DFT-r2SCAN gives Sr2Cu6As3 [P-62m] a λ at the reflectance dip of 520 nm and a R at the reflectance dip of 36 %.
DFT-r2SCAN predicts that Pd6InO8 [Fm-3m, No. 225] has a λ at the reflectance dip of 480 nm and a R at the reflectance dip of 29 %.
DFT-r2SCAN predicts that La2Ni3Ga6 [P-62m, No. 189] has a λ at the reflectance dip of 560 nm and a R at the reflectance dip of 43 %.
DFT-r2SCAN gives Nb12Ga3Sn [Pmmm, No. 47] a λ at the reflectance dip of 480 nm and a R at the reflectance dip of 53 %.
r²SCAN+U gives Sr3Fe2GaO9 [P-3m1, No. 164] a λ at the reflectance dip of 550 nm and a R at the reflectance dip of 19 %.
DFT-r2SCAN gives SrMg2Al2 [I4/mmm] a λ at the reflectance dip of 490 nm and a R at the reflectance dip of 45 %.
DFT-r2SCAN gives Cu2Al3 [P-3m1, No. 164] a λ at the reflectance dip of 610 nm and a R at the reflectance dip of 57 %.
DFT-r2SCAN gives Sc6Ni5Ga [Cmmm, No. 65] a λ at the reflectance dip of 600 nm and a R at the reflectance dip of 33 %.
DFT-r2SCAN predicts that CuSnAs2 [I-42d, No. 122] has a λ at the reflectance dip of 590 nm and a R at the reflectance dip of 29 %.
r²SCAN+rVV10 gives La4Bi2SbN2 [C2/m, No. 12] a λ at the reflectance dip of 440 nm and a R at the reflectance dip of 36 %.
DFT-r2SCAN predicts that Sr2Pd4GaSb3 [P-4m2] has a λ at the reflectance dip of 430 nm and a R at the reflectance dip of 23 %.
DFT-r2SCAN gives ScRhBi [F-43m] a λ at the reflectance dip of 420 nm and a R at the reflectance dip of 42 %.
DFT-r2SCAN gives Ru5Rh3 [Pmm2, No. 25] a λ at the reflectance dip of 740 nm and a R at the reflectance dip of 71 %.
DFT-r2SCAN predicts that ScTa2Ru3 [P4/mmm] has a λ at the reflectance dip of 700 nm and a R at the reflectance dip of 49 %.
DFT-r2SCAN gives PbZr2O2 [I4/mmm] a λ at the reflectance dip of 660 nm and a R at the reflectance dip of 31 %.
r²SCAN+rVV10 gives Y4AlTe3 [Cmmm, No. 65] a λ at the reflectance dip of 400 nm and a R at the reflectance dip of 27 %.
DFT-r2SCAN gives GdAuIn [P-62m, No. 189] a λ at the reflectance dip of 430 nm and a R at the reflectance dip of 45 %.
r²SCAN+rVV10 predicts that CaZrSb [P4/nmm, No. 129] has a λ at the reflectance dip of 600 nm and a R at the reflectance dip of 30 %.
r²SCAN+rVV10 predicts that BaCaZn [P4/nmm] has a λ at the reflectance dip of 410 nm and a R at the reflectance dip of 40 %.
DFT-r2SCAN predicts that Sc4AsSe4 [I4/m, No. 87] has a λ at the reflectance dip of 420 nm and a R at the reflectance dip of 27 %.
DFT-r2SCAN predicts that AgMn4S8 [F-43m, No. 216] has a λ at the reflectance dip of 540 nm and a R at the reflectance dip of 34 %.
DFT-r2SCAN predicts that Y2MgZn16 [R3m] has a λ at the reflectance dip of 660 nm and a R at the reflectance dip of 59 %.
DFT-r2SCAN gives Zr2Rh5Ir [Pbam, No. 55] a λ at the reflectance dip of 540 nm and a R at the reflectance dip of 44 %.
DFT-r2SCAN gives MoMnRhGe [F-43m, No. 216] a λ at the reflectance dip of 470 nm and a R at the reflectance dip of 51 %.